According to r²SCAN, Ta5Ge3C [P63/mcm] has a field gradient Vzz (Ge) of 11.0 ×10²¹ V/m², a field gradient's asymmetry (Ge) of 0.66, a quadrupole coupling size (Ge) of 52.3 MHz, a highest NQR line (Ge) of 8.41 MHz, a field gradient Vzz (C) of -0.58 ×10²¹ V/m² and a field gradient's asymmetry (C) of 0.00.

According to r2SCAN + spin-orbit coupling, conduction electrons in triarsenic acid [No. 2] has a Seebeck coefficient at 600 K (doping 1e+18 per cm³) of -506 μV/K, a Seebeck coefficient at 600 K (doping 1e+19 per cm³) of -310 μV/K and a Seebeck coefficient at 600 K (doping 1e+20 per cm³) of -134 μV/K.

At the r²SCAN level, La2Ni4Ge3Sb [No. 99] shows an electrons per atom (filled shells, Ge 4s) of 1.4, a band centre from the Fermi level (filled shells, Ge 4s) of -8.98 eV, an electrons per atom (filled shells, Ge 4p) of 3.0, a band centre from the Fermi level (filled shells, Ge 4p) of -3.21 eV, an electrons per atom (filled shells, Sb 5s) of 1.5 and a band centre from the Fermi level (filled shells, Sb 5s) of -10.16 eV.

According to HSE06, CsLiNbCl6 [No. 163] has a computed band gap of 1.69 eV.